First-principles data

- half-Heusler ZrFeTe: r2SCAN shifted to the HSE06 gap static index of refraction (electronic only) 4.00, optical dielectric constant 16.0, n at 589 nm 4.86, E$_{onset}$ (direct absorption, α = 1/μm) 2.58 eV, calculated optical absorption onset relative to E$_{g}$ 0.80 eV, E$_{onset}$ (direct absorption, α = 10/μm) 2.63 eV
- Fe$_{2}$Na$_{2}$OSe$_{2}$(100) surface in I4/mmm, no. 139, 8.0 Å thick: HSE12s highest spin magnetic moment among all atomic sites 3.554 μ_B
- PtPd$_{2}$MgO$_{6}$ in Cmmm, no. 65: r2SCAN + spin-orbit coupling (remark: The undoped crystal's own electrons and holes change the coefficient by 10 μV/K or more up to 10²⁰ per cm³ at 300 K, up to 10²⁰ at 600 K and up to 10²¹ at 900 K, and the second set's often at heavier doping and lower temperature too. Those values hang on the gap, and on giving electrons and holes the same relaxation time. r2SCAN usually makes a gap too narrow. HSE06 gives these bands a gap of 0.32 eV) intrinsic thermopower at 300 K with a scattering rate proportional to the density of states 67 μV K⁻¹, intrinsic thermopower at 600 K with a scattering rate proportional to the density of states 145 μV K⁻¹, intrinsic thermopower at 900 K with a scattering rate proportional to the density of states 175 μV K⁻¹
- Zn$_{2}$Au$_{2}$Ba$_{3}$As$_{4}$ in P-3m1, no. 164, under uniaxial strain of +3% in the [1-100] direction: M06-SX strain energy 7.177 meV/atom, longitudinal stress in uniaxial tension (+) or compression (−) 2.565 GPa
- Ba2WO3F4 in Cc, O on F's site, site 4a at 0.19 0.08 0.89: r2SCAN with HSE06 band edges ZPL (e⁻ capture at q = 0) 3.21 eV, lattice reorganization energy λ (e⁻ capture, initial q = 0) 1.78 eV, mean phonon energy of the q → q − 1 electron-capture transition with q = 0 53 meV, lower bound on the HR factor for electron capture at charge 0 33.5, classical barrier for nonradiative electron capture in the 0 charge state 0.29 eV, PL peak position for radiative electron capture by the 0 charge state 1.43 eV
- palmierite-type barium orthovanadate: r2SCAN with the gap of HSE06, with independent particles k$_{film}$(193 nm) 0.60, n$_{film}$(193 nm) 2.07
- a-Ge$_{40}$S$_{21}$Se$_{39}$: r2SCAN+rVV10 (remark: a learned potential made the glass) high-frequency dielectric constant 7.66, static dielectric constant κ 14.2
- Al$_{2}$Pt$_{8}$Rh in C2/m, no. 12: r2SCAN density of states at the Fermi level 0.86 per eV per atom
- Mn$_{2}$PrSiGe in Cmcm, no. 63: MACE-MPA-0 (machine-learned potential) volume 17.6 Å³/atom
- BiY$_{4}$Se$_{3}$ in Cmmm, no. 65: r2SCAN+rVV10 incompressibility 78 GPa
- ordered Ba$_{0.6}$Sr$_{0.4}$Cl$_{2}$ in R-3m, no. 166: HSE06 E$_{form}$ -2.74 eV atom⁻¹
- C$_{12}$H$_{8}$Br$_{2}$MnN$_{4}$ in Pnnm, no. 58: r2SCAN+rVV10 and HSE06 (remark: has imaginary modes) optical dielectric constant 2.82, refr. index 1.68, Δn 0.240, sub-bandgap reflectance 0.064, electronic polarizability volume 32.2 Å³ per formula unit, highest infrared-active longitudinal optical mode frequency 3224 cm^-1